First-principles data

We ran GGA-PBEsol on Li3NbSe2Te2 in Cmm2 and found that its unit cell volume is 511.3 Å³ and its number of formula units Z is 2.
We ran r2SCAN+rVV10 on ordered Hg0.4Cd0.6Se0.2S0.8 in I-4m2, No. 119 and found that its unit cell volume is 518.0 Å³ and its number of atoms in the cell is 20.